{"formula": "BiAuS2", "sg": "Pm", "xc": "r2SCAN+rVV10 shifted to the HSE06 gap", "static refractive index n(0)": 3.32, "high-frequency relative permittivity": 11.0, "refractive index at 589 nm": 4.09, "Δn(λ → ∞)": 0.355, "Δn(589 nm)": 0.559, "photon energy at which the direct absorption coefficient reaches 1 μm⁻¹ [eV]": 1.54}
{"formula": "YBO3", "sg": "R-3c", "xc": "r2SCAN shifted to the HSE06 gap", "static refractive index n(0)": 1.74, "high-frequency relative permittivity": 3.02, "refractive index at 589 nm": 1.75, "Δn(λ → ∞)": 0.053, "Δn(589 nm)": 0.055, "Abbe's number": 63}
{"formula": "NaLaIn2Cl6", "sg": "R3", "xc": "r2SCAN+rVV10 shifted to the HSE06 gap", "static refractive index n(0)": 1.89, "high-frequency relative permittivity": 3.57, "refractive index at 589 nm": 1.95, "Δn(λ → ∞)": 0.011, "Δn(589 nm)": 0.009, "Abbe's number": 20}
{"formula": "CoVO4", "sg": "C2/m", "xc": "r2SCAN+U shifted to the HSE06 gap", "static refractive index n(0)": 2.51, "high-frequency relative permittivity": 6.30, "refractive index at 589 nm": 2.68, "Δn(λ → ∞)": 0.181, "Δn(589 nm)": 0.219, "Abbe's number": 12}